Calculated properties

formula; space group; functional; result
NaGaO2; Pna21; r²SCAN; unit cell volume (16 atoms) 209.6 Å³
TiPdAgAl; F-43m; PET-MAD-S 1.6 (machine-learned potential); unit cell volume (16 atoms) 251.2 Å³
CdSiP2; I-42d; GGA-PBEsol; "unit cell volume 335.0 Å³; number of formula units Z 4"
TiNb₃CN₃; P3m1; OFR2; "unit cell volume (8 atoms) 85.04 Å³; volume per atom 10.63 Å³"
CuMg9O10; C2/m; r²SCAN+U; "unit cell volume 372.4 Å³; number of atoms in the cell 40"
BaFe2Te3; Pm; r²SCAN+rVV10; "unit cell volume 360.7 Å³; number of atoms in the cell 12; volume per atom 30.06 Å³"
Be₂GeO₄; R-3; r²SCAN; "unit cell volume (hexagonal axes) 1188 Å³; number of atoms in the cell 126; volume per atom 9.430 Å³"
BeCdSe₂; P-4m2; PET-OMat-S+D3(BJ) (machine-learned potential); "unit cell volume (4 atoms) 88.20 Å³; volume per atom 22.05 Å³"
Ca₃Sc₃Ge₂TaO₁₄; P321; r²SCAN; unit cell volume (Z = 1) 309.7 Å³
NbSb; P2₁3; GGA-PBEsol; "unit cell volume 156.7 Å³; number of atoms in the cell 8"
PrCu₂Ga₃; P6/mmm; r²SCAN; "unit cell volume (6 atoms) 101.6 Å³; volume per atom 16.94 Å³"
K2NiMo2O8; Cmce; r²SCAN+U; unit cell volume (Z = 8) 1753 Å³
AlSiO₃; P-31m; HSE06; unit cell volume (Z = 2) 107.3 Å³
ordered In₃Se₀.₅S₀.₅; P2/m; PET-OMat-S (machine-learned potential); "unit cell volume 217.9 Å³; number of atoms in the cell 8; volume per atom 27.24 Å³"
Os₃Al₂Ge₃; P-4n2; r²SCAN; "unit cell volume 476.5 Å³; number of formula units Z 4; volume per atom 14.89 Å³"
Ti₂CrSi₆; C222; MACE-MPA-0 (machine-learned potential); "unit cell volume 238.5 Å³; number of atoms in the cell 18"
ordered BaTe₀.₅S₀.₅; P4/mmm; r²SCAN+D3(BJ); "unit cell volume 153.3 Å³; number of atoms in the cell 4"
CaLaSi₂; Pmmn; r²SCAN; unit cell volume (Z = 2) 198.6 Å³
lead bromide; P-3m1; r²SCAN+rVV10; "unit cell volume 105.7 Å³; number of formula units Z 1"
TaCo₄Al₃; I4/mmm; TM; unit cell volume (16 atoms) 193.5 Å³
Y4Ni2Zn3; P2/m; r²SCAN; unit cell volume (Z = 1) 184.9 Å³
ThScAs₂; P4/mmm; GGA-PBEsol; "unit cell volume 95.61 Å³; number of formula units Z 1"
C8H18N2S4; C2/m; rVV10; "unit cell volume 689.6 Å³; number of atoms in the cell 64; volume per atom 10.78 Å³"
rutile-type calcium bromide; P4₂/mnm; GGA-PBEsol; "unit cell volume (Z = 2) 196.7 Å³; volume per atom 32.78 Å³"